formula & space group & case & method & remark & result & measured \\
\hline
rhombohedral Sc-Zr compound Sc$_2$Zr & R32, no. 155 & - & DFT (r2SCAN) & - & number of 3d electrons per scandium atom in filled states 1.8; occupied Sc 3d band center relative to the Fermi level -0.92 eV; number of 4d electrons per zirconium atom in filled states 3.2; occupied Zr 4d band center relative to the Fermi level -0.99 eV & - \\
TaVMoRh & F-43m & - & PET-OMat-S (machine-learned potential) & - & mean atomic volume 15 Å^3/atom & - \\
Hf4ZrC5 & I4/m & - & DFT (PBEsol) & - & E$_{form}$ -1.0 eV atom⁻¹ & - \\
tetragonal strontium plutonium germanide (SrPuGe) & P4/nmm, no. 129 & - & DFT (r2SCAN) & - & reflectivity for light of wavelength 450 nm 45 %; reflectivity for light of wavelength 550 nm 42 %; reflectivity for light of wavelength 633 nm 36 %; reflectivity for light of wavelength 650 nm 35 % & - \\
tetragonal Ti-Cu compound Ti$_2$Cu$_3$ & I4/mmm, no. 139 & +1% biaxial strain in the (001) plane, other dimensions held & HISS & doubtful: the k-mesh, or the interpolation on it, may be too coarse & net magnetization 0.4 μ_B/atom & - \\
trigonal cesium sodium zinc fluoride (Cs$_3$NaZn$_2$F$_9$) & P$\bar{3}$m1, no. 164 & - & DFT (r2SCAN) & - & mean atomic volume 16 Å^3/atom & - \\
Ta3Co3C & Fd-3m & - & r2SCAN + spin-orbit coupling & - & Ta orbital magnetic moment (spin quantization axis along a) 0.004 Bohr magnetons & - \\
α-titanium aluminium carbide 312 & - & - & DFT (r2SCAN) & - & ε″ (interband, 0.5 eV) 46; ε″ (interband, 0.75 eV) 30; ε″ (interband, 1 eV) 19; ε″ (interband, 1.25 eV) 21; ε″ (interband, 1.5 eV) 19; ε″ (interband, 2 eV) 17 & - \\
rhombohedral InHf$_2$(PO$_4$)$_3$ & R$\bar{3}$c, no. 167 & - & DFT (r2SCAN) & - & E$_{form}$ -2.8 eV atom⁻¹ & - \\
AgFe(SeO4)2 & C2/m & - & r2SCAN+U & - & crystallographic density D$_x$ 4.53 g/cm3; energy above the convex hull of competing phases -2 meV per atom & - \\
Sr5Mg3Ge4 & P-43m & - & DFT (r2SCAN) & - & Hill shear modulus 11.87 GPa; isotropic Young's modulus in the Voigt–Reuss–Hill (VRH) scheme 32.00 GPa; maximum zone-centre phonon frequency ω$_{max}$ of the modelled cell 210.6 cm⁻¹; energy relative to the composition-weighted average of Mg$_2$Ge and Sr$_2$Ge in their Fm$\bar{3}$m forms 48.56 meV per atom; VRH Poisson's ratio 0.348; polycrystalline longitudinal sound velocity 3.781 km/s & - \\
monoclinic CdZn$_2$SSe$_2$ & Cm, no. 8 & +2% uniaxial strain along [100] & DFT (r2SCAN) & - & mean atomic volume 24 Å^3/atom & - \\
trigonal potassium calcium molybdenum chloride (KCaMoCl$_6$) & P$\bar{3}$1c, no. 163 & - & r2SCAN+U+rVV10 & - & ⟨q$_{Bader}$⟩(K) 0.87 e; ⟨q$_{Bader}$⟩(Ca) 1.60 e; ⟨q$_{Bader}$⟩(Mo) 1.76 e; ⟨q$_{Bader}$⟩(Cl) -0.71 e & - \\
tetragonal hafnium molybdenum ruthenium boride (Hf$_2$MoRu$_5$B$_2$) & P4/mbm, no. 127 & - & DFT (r2SCAN) & - & number of 5d electrons per hafnium atom in filled states 2.8; occupied Hf 5d band center relative to the Fermi level -3.07 eV; number of 4d electrons per molybdenum atom in filled states 5.0; occupied Mo 4d band center relative to the Fermi level -3.53 eV; number of 4d electrons per ruthenium atom in filled states 7.2; occupied Ru 4d band center relative to the Fermi level -3.17 eV & - \\
monoclinic Hf-Pd-Pt compound Hf$_4$PdPt$_3$ & Pm, no. 6 & - & DFT (r2SCAN) & - & calculated SOC-corrected band gap 0.00 eV & - \\
amorphous Hf$_{0.85}$Al$_{0.15}$O$_{1.573}$N$_{0.235}$ & - & - & r2SCAN+rVV10 & a learned potential made the glass & mean Born charge of Al 3.00 e; mean Born charge of Hf 4.87 e; mean Born charge of N -3.03 e; mean Born charge of O -2.47 e & - \\
rutile (titanium(IV) oxide) & - & oxygen-site chlorine (Cl$_{O}$), in the growth that favours it most & r2SCAN with HSE06 band edges & further charges may be stable & charge-state 0 formation energy (E$_F$ at the VB maximum) 2.33 eV & - \\
IrCoNi2Al4 & I4mm & - & DFT (r2SCAN) & - & a 4.002 angstrom; cell length c 12.14 angstrom; crystallographic density D$_x$ 8.139 g/cm3; nearest-neighbor distance averaged over all atoms 2.468 angstrom; min. internuclear distance 2.445 angstrom & - \\
monoclinic lanthanum vanadium oxide (La$_5$V$_2$O$_{12}$) & C2, no. 5 & - & r2SCAN+U & - & energy above the hull (EAH) 26 meV per atom; crystallographic density D$_x$ 5.73 g/cm3 & - \\
hexagonal Y-Rh compound YRh$_2$ & P6$_3$/mmc, no. 194 & (11$\bar{2}$2) slab & DFT (r2SCAN) & - & WF 3.7 eV & - \\
hexagonal Rh-Al compound Rh$_3$Al & P6$_3$/mmc, no. 194 & - & DFT (r2SCAN) & - & N(E$_F$) 0.70 per eV per atom & - \\
monoclinic Mn-Au-Zn compound MnAu$_2$Zn$_6$ & C2/m, no. 12 & - & DFT (r2SCAN) & - & density of states at the Fermi level with spin-orbit coupling 0.30 per eV per atom & - \\
SrLaAsSe & R3m & La vacancy & r2SCAN+rVV10 with HSE06 band edges & - & number of unpaired spins in charge state +3 0.00; number of unpaired spins in charge state +2 1; number of unpaired spins in charge state +1 0.00; number of unpaired spins in charge state -3 0.00 & - \\
Ba2MgCu3As4 & P-4m2 & - & DFT (r2SCAN) & - & ε″ (interband, 3 eV) 14; ε″ (interband, 5 eV) 8.8 & - \\
orthorhombic CaPdP$_2$O$_7$ & Imma, no. 74 & hole carriers & r2SCAN + spin-orbit coupling & The undoped crystal's own electrons and holes change the coefficient by 10 μV/K or more up to 10¹⁸ per cm³ at 600 K and up to 10¹⁹ at 900 K, and the second set's often at heavier doping and lower temperature too. Those values hang on the gap, and on giving electrons and holes the same relaxation time. r2SCAN usually makes a gap too narrow. HSE06 gives these bands a gap of 2.38 eV & maximum PF/τ at room temperature 26 ×10¹⁰ W/(m K² s); maximum PF/τ at 600 K 36 ×10¹⁰ W/(m K² s); maximum PF/τ at 900 K 43 ×10¹⁰ W/(m K² s) & - \\
K3Pu(PO4)2 & P21/m & - & DFT (r2SCAN) & - & net magnetization 0.4 μ_B/atom & - \\
rhombohedral WMo$_3$Se$_2$S$_6$ & R3m, no. 160 & - & HSE06+D3 & - & calculated band gap 1.1 eV & - \\
Sn$_2$GeS$_2$Se$_4$ & - & tin-site bismuth (Bi$_{Sn}$) in a sheet, 25% Bi & MS2 & doubtful & WF 6.0 eV & - \\
trigonal CaCd$_2$Sb$_2$(0001) with a cubic TaIr$_3$(111) overlayer & - & - & r2SCAN+rVV10 & this method failed a lab check: work of separation & W$_{sep}$ 1.96 J m-2 & - \\
hexagonal calcium rhodium gallium silicide (CaRh$_3$GaSi) & P$\bar{6}$m2, no. 187 & - & DFT (r2SCAN) & - & Ca 3d partial density of states at the Fermi level per eV per Ca atom 0.15; Rh 4d partial density of states at the Fermi level per eV per Rh atom 0.47; Ga 4s partial density of states at the Fermi level per eV per Ga atom 0.052; Ga 4p partial density of states at the Fermi level per eV per Ga atom 0.35; Si 3p partial density of states at the Fermi level per eV per Si atom 0.32 & - \\
monoclinic sodium manganese indium oxide (Na$_2$MnIn$_2$O$_6$) & C2/m, no. 12 & - & r2SCAN+U & - & mean atomic volume 13 Å^3/atom & - \\
MgCu2-type lanthanum dialuminide & - & - & r2SCAN0 & - & a 8.128 angstrom & a = 8.16 Å (C15 (Cu2Mg type)) \\